compound; space group; system; theory; remark; result
magnesium beryllium tin phosphide (MgBeSn₂P₄); I4̄, no. 82; Be vacancy, under the most favorable growth conditions for the defect; r2SCAN with HSE06 band edges; -; "formation energy with Fermi level at valence band top (charge +4) 1.75 eV; formation energy with Fermi level at valence band top (charge +3) 1.42 eV; formation energy with Fermi level at valence band top (charge +2) 0.96 eV; formation energy with Fermi level at valence band top (charge +1) 1.34 eV; formation energy with Fermi level at valence band top (charge 0) 2.01 eV; formation energy with Fermi level at valence band top (charge -1) 3.34 eV"
orthorhombic BaBr2; Pnma; -; HSE06 hybrid DFT; -; theoretical band gap 5.34 eV
intermetallic Ir₂CrAl; P4/mmm, no. 123; -; r2SCAN meta-GGA; -; "quadrupole coupling size (Al) 2.31 MHz; highest NQR line (Al) 0.694 MHz"
Lu₂WO₆(100) covered by TiO(001); -; -; r2SCAN+rVV10; this method failed a lab check: work of separation; work of separation 2.35 J/m²
AlSb(100)/ZnTe(100), lattice match 2; -; -; r2SCAN+rVV10 with HSE06 band edges; this method missed its lab check; conduction offset (film less substrate) -0.41 eV
La4Rh2Au; I-42d; -; r2SCAN meta-GGA; -; "field gradient Vzz (La) -5.56 ×10²¹ V/m²; field gradient's asymmetry (La) 0.74; quadrupole coupling size (La) 27.7 MHz; highest NQR line (La) 5.59 MHz; field gradient Vzz (Rh) -16.0 ×10²¹ V/m²; field gradient's asymmetry (Rh) 0.62"
tin mercury selenide (Sn₄HgSe₅); I4/m, no. 87; -; r2SCAN meta-GGA; -; "density 6.686 g/cm³; mean distance to the nearest neighbour 2.887 Å; lattice constant a 9.514 Å; lattice constant c 5.873 Å; mean distance from the Hg site to its 5 nearest neighbours 3.035 Å"
In2CrWO8; Cmmm; -; r2SCAN+U; -; volume 11.7 Å³ per atom